First-principles data

Within PET-OMat-S (machine-learned potential), Mo<sub>3</sub>Rh<sub>2</sub>Co (P-6m2, No. 187) (at a pressure of 8 GPa) is found to have a lowest optical-branch frequency at the BZ center (negative for an imaginary mode) of 73.38 cm^-1.
Within r²SCAN+rVV10, amorphous Hf57La43 oxynitride with 32% N (remark: a learned potential made the glass) is found to have a volumetric mass density of 8.065 g cm⁻³, a Young's modulus E of 110.069 GPa, a mean coordination of the cations of 6.043, a mean bond distance of 2.298 Å and a formation energy E<sub>f</sub> of -3.044 eV per atom.
A free-standing 2D crystal of VOF<sub>2</sub> (Imm2, No. 44) (layer number N = 1) was studied in BEEF-vdW, where its cleavage energy equals 0.22 J/m^2.
Within r²SCAN shifted to the HSE06 gap + spin-orbit coupling, ordered KI<sub>0.8</sub>Cl<sub>0.2</sub> (Immm, No. 71) is found to have a refractive index n<sub>a</sub> at 589 nm of 1.73, an index of refraction along b at a wavelength of 589 nm of 1.73 and a n<sub>c</sub>(589 nm) of 1.74.